Simulation summary

compound; space group; functional; lowest optical phonon at the zone centre (negative if imaginary) [cm⁻¹]
InGaPAs; P3m1; optB88-vdW; 52.61